Computed values

r²SCAN gives LaNi4CuGa2 in R-3m a Re ε_r at 633 nm wavelength of -8.6 and an imaginary part of the dielectric constant at a wavelength of 633 nm of 19.
r²SCAN predicts that TiTa2P in Cmcm has an interband part of Im ε(ω) at a photon energy of 0.5 eV of 37, an interband part of Im ε(ω) at a photon energy of 0.75 eV of 39, an interband part of Im ε(ω) at a photon energy of 1 eV of 37, an interband part of Im ε(ω) at a photon energy of 1.25 eV of 33, an interband part of Im ε(ω) at a photon energy of 1.5 eV of 29 and an interband part of Im ε(ω) at a photon energy of 2 eV of 22.
r2SCAN+U gives Mg2W3O8 in R3m a bulk modulus K of 155 GPa.
r2SCAN+rVV10 gives Al4C3(0001) on top of trigonal La2O3(0001) an ideal work of separation of 0.943 J/m^2, a shortest film–substrate distance of 1.89 angstrom and a potential step due to the interface dipole of 0.595 eV.
r²SCAN predicts that Ta4VRu3 in P4/mmm has a DOS at the Fermi level (SOC included) of 0.50 per eV per atom and a spin-orbit-corrected cohesive energy E_coh of 7.03 eV/atom.
PBEsol+DMFT gives TiTaRe3 in Fmm2 (at 10 GPa) a largest paramagnetic-state d-shell local moment at long times of 0.063 Bohr magnetons, a maximum instantaneous local moment of a d shell of 1.594 Bohr magnetons and a quasiparticle mass enhancement of 1.023.
r²SCAN gives the BaAl2Si2 (001) surface in Cmcm (terminated by a half layer of Ba, with Si beneath) a work function of 2.8 eV.
r²SCAN gives Mg5Pd4Zn4 in I4/m a Fermi-level density of states of 0.29 per eV per atom.
r²SCAN predicts that CuGa3P2Se2 in P-4m2 (T = 300 K) has an a-axis phonon thermal conductivity κ_ph of 13 W/(m·K), a lattice thermal conductivity κ_l in the b direction of 13 W/(m·K) and a LTC along the c-axis of 6.8 W/(m·K).
r²SCAN predicts that β-V4As3 has a second-order elastic constant C46 of 19.2 GPa.
r²SCAN predicts that hole self-trapping in Tm3B5O12 in Pmna has a stabilisation energy of the self-trapped state of 1.05 eV, a height of the level above the top of the valence band of 2.35 eV, a structural distortion energy ΔE_dist of 1.30 eV and an activation energy for hopping of 0.36 eV.
r2SCAN+U predicts that CoNb2(P2O7)3 in P21/c has a mean atoms-in-molecules (AIM) basin volume for Co of 9.0 Å3, a mean atoms-in-molecules (AIM) basin volume for Nb of 8.8 Å3, a mean atoms-in-molecules (AIM) basin volume for P of 2.8 Å3 and a mean atoms-in-molecules (AIM) basin volume for O of 16.3 Å3.
r2SCAN+rVV10 with HSE06 band edges predicts that Ge2ON2(110) grown on YScO3(110) has a VBM of the film relative to the substrate of 0.65 eV and a CBM of the film relative to the substrate of -1.20 eV.
r2SCAN + spin-orbit coupling predicts that ordered In0.5Al0.5Se in I4/mcm (remark: The undoped crystal's own electrons and holes change the coefficient by 10 μV/K or more up to 10²¹ per cm³ at 300 K, up to 10²¹ at 600 K and up to 10²¹ at 900 K, and the second set's often at heavier doping and lower temperature too. Those values, of which some even have their sign reversed, hang on the overlap, and on giving electrons and holes the same relaxation time. r2SCAN can close a real gap. HSE06 gives these bands no gap) has an undoped electrical conductivity over relaxation time along the a axis at room temperature of 21 ×10¹⁸ per Ω m s, an undoped electrical conductivity over relaxation time along the a axis at 600 K of 21 ×10¹⁸ per Ω m s, an undoped electrical conductivity over relaxation time along the a axis at 900 K of 23 ×10¹⁸ per Ω m s, an intrinsic c-axis conductivity per unit relaxation time (σ_c/τ) at room temperature of 100 ×10¹⁸ per Ω m s, an intrinsic c-axis conductivity per unit relaxation time (σ_c/τ) at T = 600 K of 110 ×10¹⁸ per Ω m s and an intrinsic c-axis conductivity per unit relaxation time (σ_c/τ) at T = 900 K of 110 ×10¹⁸ per Ω m s.
r²SCAN predicts that RbK5H6 in C2/m has an electron density-of-states effective mass of 1.2 mₑ, a CB effective density of states at room temperature of 3.1e+19 cm⁻³, an energy offset of the second conduction band from the first of 0.66 eV, a hole effective mass m_p* of 1.8 mₑ, a hole DOS effective mass of 7.3 mₑ and an effective density of states in the valence band at room temperature of 5e+20 cm⁻³.
r²SCAN gives Sc4Pd5Al in P4/mmm a bulk modulus K of 128 GPa.